First-principles data

## tetragonal UPoO (P4/nmm, #129)
r2SCAN+rVV10 results
states at Fermi level with spin-orbit coupling: 1.06 per eV per atom